First-principles data

At the DFT-PBEsol level, HfZr2TiO8 (C222) (+1.5% shear strain between [010] and [100]) shows a static permittivity of 22.
At the DFT (r2SCAN) level, Ga2 Os1 Ta1 (Cmcm, no. 63) shows an energy of formation of 0.0 eV/atom.